AlMoO3 (#160), temperature: 300 by Boltzmann equation in r2SCAN+U (remark: without scattering by spins) => mean phonon thermal conductivity κph at room temperature calculated using r2SCAN with a Hubbard U correction 48.4 W/mK, lattice thermal conductivity along the least conductive direction at room temperature (BTE, r2SCAN+U) 45.04 W/mK, ratio of κph along the most conductive direction to that along the least conductive (300 K, Boltzmann equation, r²SCAN+U) 1.11
Na2PbNiO4 (P2/m), temperature: 300 by Boltzmann equation in r2SCAN+U (remark: without scattering by spins) => mean phonon thermal conductivity κph at room temperature calculated using r2SCAN with a Hubbard U correction 5.69 W/mK, lattice thermal conductivity along the least conductive direction at room temperature (BTE, r2SCAN+U) 3.53 W/mK, ratio of κph along the most conductive direction to that along the least conductive (300 K, Boltzmann equation, r²SCAN+U) 2.10
Mg16Ni21O40 (#12), temperature: 300 by Boltzmann equation in r2SCAN+U (remark: without scattering by spins) => mean phonon thermal conductivity κph at room temperature calculated using r2SCAN with a Hubbard U correction 12.01 W/mK
Ti5V2O13 (P-1), temperature: 300 by Boltzmann equation in r2SCAN+U (remark: without scattering by spins) => mean phonon thermal conductivity κph at room temperature calculated using r2SCAN with a Hubbard U correction 4.69 W/mK, lattice thermal conductivity along the least conductive direction at room temperature (BTE, r2SCAN+U) 3.99 W/mK, ratio of κph along the most conductive direction to that along the least conductive (300 K, Boltzmann equation, r²SCAN+U) 1.36